First-principles data

We ran HSE06 + SOC on n-type conduction in FeZrTe (F-43m) and found that its Seebeck coefficient (1e+18 cm⁻³ doping, 900 K) is -831 uV/K, its Seebeck coefficient (1e+19 cm⁻³ doping, 900 K) is -633 uV/K, its Seebeck coefficient (1e+20 cm⁻³ doping, 900 K) is -436 uV/K and its Seebeck coefficient (1e+21 cm⁻³ doping, 900 K) is -246 uV/K.
When free holes in tetragonal InTe is calculated with HSE06 + SOC, the Seebeck coefficient (1e+18 cm⁻³ doping, 900 K) is -62 uV/K, the Seebeck coefficient (1e+19 cm⁻³ doping, 900 K) is -12 uV/K and the Seebeck coefficient (1e+20 cm⁻³ doping, 900 K) is 114 uV/K.
We ran r²SCAN + SOC on free holes in AsP3 (Cm) (remark: The undoped crystal's own electrons and holes change the coefficient by 10 μV/K or more up to 10¹⁹ per cm³ at 300 K, up to 10²⁰ at 600 K and up to 10²⁰ at 900 K, and the second set's often at heavier doping and lower temperature too. Those values, of which some even have their sign reversed, hang on the gap, and on giving electrons and holes the same relaxation time. r2SCAN usually makes a gap too narrow. HSE06 gives these bands a gap of 0.55 eV) and found that its Seebeck coefficient (1e+18 cm⁻³ doping, 900 K) is -104 uV/K, its Seebeck coefficient (1e+19 cm⁻³ doping, 900 K) is -85 uV/K, its Seebeck coefficient (1e+20 cm⁻³ doping, 900 K) is 79 uV/K and its Seebeck coefficient (1e+21 cm⁻³ doping, 900 K) is 72 uV/K.
When n-type conduction in CaZnSbF (P4/nmm) is calculated with r²SCAN + SOC (remark: The undoped crystal's own electrons and holes change the coefficient by 10 μV/K or more up to 10¹⁸ per cm³ at 600 K and up to 10¹⁹ at 900 K, and the second set's often at heavier doping and lower temperature too. Those values hang on the gap, and on giving electrons and holes the same relaxation time. r2SCAN usually makes a gap too narrow. HSE06 gives these bands a gap of 0.76 eV), the Seebeck coefficient (1e+18 cm⁻³ doping, 900 K) is -73 uV/K, the Seebeck coefficient (1e+19 cm⁻³ doping, 900 K) is -181 uV/K and the Seebeck coefficient (1e+20 cm⁻³ doping, 900 K) is -116 uV/K.
When electrons in La2Si2O7 (C2/m) is calculated with r²SCAN + SOC, the Seebeck coefficient (1e+18 cm⁻³ doping, 900 K) is -629 uV/K, the Seebeck coefficient (1e+19 cm⁻³ doping, 900 K) is -432 uV/K, the Seebeck coefficient (1e+20 cm⁻³ doping, 900 K) is -244 uV/K and the Seebeck coefficient (1e+21 cm⁻³ doping, 900 K) is -106 uV/K.
We ran HSE06 + SOC on holes in Sr2RhTaO6 (I4/m) and found that its Seebeck coefficient (1e+18 cm⁻³ doping, 900 K) is 851 uV/K, its Seebeck coefficient (1e+19 cm⁻³ doping, 900 K) is 652 uV/K, its Seebeck coefficient (1e+20 cm⁻³ doping, 900 K) is 454 uV/K and its Seebeck coefficient (1e+21 cm⁻³ doping, 900 K) is 258 uV/K.
We ran HSE06 + SOC on electrons in Tl2Hg2PdCl8 (C2/m) and found that its Seebeck coefficient (1e+18 cm⁻³ doping, 900 K) is -742 uV/K, its Seebeck coefficient (1e+19 cm⁻³ doping, 900 K) is -543 uV/K, its Seebeck coefficient (1e+20 cm⁻³ doping, 900 K) is -344 uV/K and its Seebeck coefficient (1e+21 cm⁻³ doping, 900 K) is -135 uV/K.
When free holes in CdBeSe2 (Pna2_1) is calculated with r²SCAN + SOC, the Seebeck coefficient (1e+18 cm⁻³ doping, 900 K) is 660 uV/K, the Seebeck coefficient (1e+19 cm⁻³ doping, 900 K) is 463 uV/K, the Seebeck coefficient (1e+20 cm⁻³ doping, 900 K) is 271 uV/K and the Seebeck coefficient (1e+21 cm⁻³ doping, 900 K) is 107 uV/K.
We ran HSE06 + SOC on free holes in BiScO3 (Pnma) and found that its Seebeck coefficient (1e+18 cm⁻³ doping, 900 K) is 803 uV/K, its Seebeck coefficient (1e+19 cm⁻³ doping, 900 K) is 605 uV/K, its Seebeck coefficient (1e+20 cm⁻³ doping, 900 K) is 407 uV/K and its Seebeck coefficient (1e+21 cm⁻³ doping, 900 K) is 209 uV/K.
We ran HSE06 + SOC on free holes in lakargiite (CaZrO3) and found that its Seebeck coefficient (1e+18 cm⁻³ doping, 900 K) is 904 uV/K, its Seebeck coefficient (1e+19 cm⁻³ doping, 900 K) is 706 uV/K, its Seebeck coefficient (1e+20 cm⁻³ doping, 900 K) is 508 uV/K and its Seebeck coefficient (1e+21 cm⁻³ doping, 900 K) is 316 uV/K.
When free holes in Ag3TaSe2S2 (Cmm2) is calculated with HSE06 + SOC, the Seebeck coefficient (1e+18 cm⁻³ doping, 900 K) is 714 uV/K, the Seebeck coefficient (1e+19 cm⁻³ doping, 900 K) is 517 uV/K, the Seebeck coefficient (1e+20 cm⁻³ doping, 900 K) is 324 uV/K and the Seebeck coefficient (1e+21 cm⁻³ doping, 900 K) is 147 uV/K.
We ran HSE06 + SOC on free holes in Si2Se (Cmcm) and found that its Seebeck coefficient (1e+18 cm⁻³ doping, 900 K) is 36 uV/K, its Seebeck coefficient (1e+19 cm⁻³ doping, 900 K) is 289 uV/K and its Seebeck coefficient (1e+20 cm⁻³ doping, 900 K) is 170 uV/K.